Computed values

DFT (r2SCAN) predicts that Sr3CuZn3 in C2/m has a ρλ product along the least favorable axis of 40.1 ×10⁻¹⁶ Ω m².
r2SCAN+rVV10 shifted to the HSE06 gap gives PaCs2IBr5 in #107 a n⊥c (λ = 589 nm) of 1.80 and a refractive index nc at 589 nm of 1.82.